Computed values

hybrid DFT (HSE06) run on Bi3TaO7 (C222_1) finished: conventional cell volume = 653.0 Å³, number of atoms in the cell = 44